Calculated properties

compound; symmetry; functional; result
K3RbBeSb2; R3m; DFT-PBEsol; "conventional cell volume (hexagonal axes, 21 atoms) 846.5 Å³; volume per atom 40.31 Å³"
Ti3NbP5; P21/m; r²SCAN+rVV10; "conventional cell volume 277.7 Å³; number of formula units Z 2"
In2Ga4Sb3As3; P3m1; DFT-PBE; "conventional cell volume (Z = 1) 346.5 Å³; volume per atom 28.88 Å³"
CdCu3S4; P3m1; PET-MAD-S 1.6 (machine-learned potential); conventional cell volume (Z = 1) 151.9 Å³
Ru4Al3In9; P1; DFT-PBEsol; "conventional cell volume 330.4 Å³; number of formula units Z 1"
Ru7C; P-3m1; DFT-r2SCAN; conventional cell volume (Z = 10) 1003 Å³
TiFeAs; Pnma; DFT-PBE; "conventional cell volume 163.7 Å³; number of atoms in the cell 12; volume per atom 13.64 Å³"
scandium niobate; C2/c; DFT-HSE06; "conventional cell volume (24 atoms) 262.1 Å³; volume per atom 10.92 Å³"